DFT results

According to DFT (r2SCAN), HfGe [P6₃/mmc, hexagonal] has a Hf 5d PDOS per atom integrated over occupied states of 3.1, an occupied Hf 5d band centre relative to E_F of -2.95 eV, a Ge 4s PDOS per atom integrated over occupied states of 1.3, an occupied Ge 4s band centre relative to E_F of -9.62 eV, a Ge 4p PDOS per atom integrated over occupied states of 3.0 and an occupied Ge 4p band centre relative to E_F of -3.55 eV. According to r²SCAN+SOC, the Pt₄Pd₃ (100) surface [Immm, orthorhombic] (6.9 Å film) has a computed bandgap energy of 0.00 eV. At the r²SCAN+rVV10 level, a ScPt₃(111)/Ru(10-11) junction, coincidence cell 3 shows a work of separation (WoS) of 4.76 J/m², a shortest nearest-neighbour distance across the interface of 2.56 angstrom and a work function difference (ScPt₃ minus Ru) of -0.0662 eV. At the hybrid DFT (HSE06) level, Ca₂PdScO₆ [P2₁/c, monoclinic] shows a max abs(m) in Pd atomic spheres of 0.32 Bohr magnetons and a max abs(m) in O atomic spheres of 0.14 Bohr magnetons. At the r²SCAN shifted to the HSE06 gap level, Hf3Pd4Bi2Sb2 [I-42m] shows a refractive index at 589 nm (E ⊥ c) of 5.15 and an index of refraction for c-polarized light (589 nm) of 5.29. At the r²SCAN+rVV10 level, BaCa₂Se₃ [P-3m1, trigonal] shows a pressure derivative of the band gap of -47.7 meV/GPa, a computed V(dE_g/dV) of 2.31 eV, a computed dE_g^dir/d ln V of 1.93 eV and a bulk modulus −V(∂P/∂V) of 48.3 GPa. At the DFT-PBEsol level, a film, in (101) orientation, of cadmium monoxide (about 10 Å thick) shows an E_vac − E_CBM of 4.92 eV. According to hybrid DFT (HSE06), Cu(Ag) in ZrNi₄Ag [F-43m, cubic] (1 in 4) has a density of states N(E) averaged over approximately E_F ± 0.4 eV of 0.413 states/eV per atom. At the DFT (r2SCAN) level, YSc3S6 [P21/m] shows a mean force-constant self-term for Y of 122 N/m, a mean force-constant self-term for Sc of 129 N/m and a mean force-constant self-term for S of 118 N/m. According to DFT (r2SCAN), Y₂NiSb [Amm2, orthorhombic] has a 450 nm reflectance of 39 %, a 550 nm reflectance of 49 %, a 633 nm reflectance of 48 % and a 650 nm reflectance of 48 %. At the PET-OMAD-S (machine-learned potential) level, Mo₃WTi₂C₆ [P-3m1, trigonal] shows a lowest q = 0 optical phonon frequency ν_opt (minus sign if imaginary) of 50.92 cm⁻¹. According to r²SCAN+rVV10, phosphoric anhydride [Fdd2, orthorhombic] has a modulus of rigidity of 28 GPa and an elastic modulus of 70 GPa. Measurements on P2O5 (amorphous) find a shear modulus of 12.1 GPa and a Young's modulus of 31.3 GPa (293 K). At the DFT (r2SCAN) level, Sc₂Se [P-3m1, trigonal] shows a cell volume per atom of 22.7 Å^3/atom. According to DFT (r2SCAN), Nb₂Mo₃N₅ [P-6m2, hexagonal] (on the lattice of W2Mo3N5) has a density of states N(E) averaged over approximately E_F ± 0.2 eV of 0.370 states/eV per atom. According to DFT (r2SCAN), Sr₅MgAg₂ [I4/mcm, tetragonal] has a 400–700 nm absorption cross section per volume of a sphere in water in the small-particle limit of 61 μm²/μm³ and a 700–1350 nm absorption cross section per volume of a sphere in water in the small-particle limit of 5.6 μm²/μm³. According to r²SCAN+rVV10, the RuAl(110)/ML MoTe₂ junction has a work of adhesion W_adh for rigid separation of 1.65 J/m², an interface distance d of 2.58 angstrom, a contact work function of 4.85 eV and a vacuum level shift on adding the 2D layer of -0.563 eV. At the r²SCAN+rVV10 level, a Zr₅Al₃C(10-11)/ZnTe(110) junction (remark: this method failed a lab check: work of separation) shows a work of separation (WoS) of 1.78 J/m². At the DFT (r2SCAN) level, MgZnO₂ [R-3m, rhombohedral] (at 600 K) shows a κ_L along a in a single 100 nm grain of 5.2 W/(m K), an intragranular κ_lat along the b axis (grain size 100 nm) of 5.2 W/(m K) and a c-axis lattice thermal conductivity of a single 100 nm grain of 3.4 W/(m K). According to r²SCAN+U and HSE06, TaMoO₄ [I4₁md, tetragonal] has a largest thickness-shear coupling k² of 6.6 %, a maximum effective transverse piezoelectric coefficient e_31,f of 1.84 C/m2 and a max. energy harvesting FoM of 12.0 GPa. According to PET-OMAD-S+D3(BJ) (machine-learned potential), SiTe [Cmc21] (-2% biaxial strain in the (010) plane) (remark: doubtful: it relaxed to a cell whose proportions differ from the given one's by over 8%) has a cell volume per atom of 24.6 Å^3/atom. According to DFT (r2SCAN), Zr2Ag3 [P4/nmm] has a density of states N(E) averaged over approximately E_F ± 0.2 eV of 0.600 states/eV per atom. At the DFT (r2SCAN) level, Ca₂AuSn [P4/mmm, tetragonal] shows a stiffness coefficient c11 of 76.1 GPa, a stiffness coefficient c12 of 32.4 GPa, a stiffness coefficient c13 of 34.9 GPa, a stiffness coefficient c33 of 86.5 GPa, a stiffness coefficient c44 of 32.6 GPa and a stiffness coefficient c66 of 22.6 GPa. According to DFT (r2SCAN), Rb₃H₆TeO₆Cl₃ [R-3c, rhombohedral] (remark: has imaginary modes) has a most negative phonon frequency of -15 cm⁻¹, an upper limit of the phonon spectrum of 3443 cm⁻¹ and a zone-center wavenumber ν_LO of the highest longitudinal mode of 3441 cm⁻¹. According to DFT (r2SCAN), CeMn₄S₈ [R-3m, rhombohedral] has a mean Bader charge on cerium atoms of 1.97 e, a mean Bader charge on manganese atoms of 1.34 e and a mean Bader charge on sulfur atoms of -0.91 e. At the DFT (r2SCAN) level, Hf₂MnAl₃ [P6₃/mmc, hexagonal] shows a formation energy of -0.49 eV per atom. According to DFT (r2SCAN), the CaPd₃P₂ (001) surface [C2/m, monoclinic] has a surface energy γ of 1.07 J/m². At the r²SCAN+rVV10 level, the (131) surface of YCuSi2 [Cmcm] shows a surface energy γ of 1.34 J/m². At the rev-vdW-DF2 level, Ti3AlC2 [P63/mmc] shows a unit-cell parameter a of 3.068 angstrom and a unit-cell edge length c of 18.561 angstrom. Experiment gives it a = 3.075, c = 18.578 Å. At the DFT-PBEsol level, Cd₃Zn₂S₅ [Cm, monoclinic] shows a computed maximum gap around the Fermi energy of 1.164 eV and a computed highest occupied to lowest unoccupied eigenvalue gap of 1.164 eV. At the DFT (r2SCAN) level, Na₂PbTcF₈ [P2/m, monoclinic] shows a d_NN(Tc–F) of 1.94 angstrom, a d_NN(Na–F) of 2.29 angstrom and a d_NN(Pb–F) of 2.40 angstrom. According to DFT (LDA), CaPdF₆ [Fm-3m, cubic] (+1% biaxial strain in the (111) plane) has a computed smallest direct gap of 2.019 eV. At the r²SCAN+rVV10 level, a-Sb-Te-Ge-S (28 at.% Te, 19 at.% Ge and 17 at.% S, balance Sb) (remark: a learned potential made the glass; this method failed its lab check; its conductivities tend to be low) shows an Allen–Feldman thermal conductivity κ_AF at T = 600 K of 0.149 W/(m K).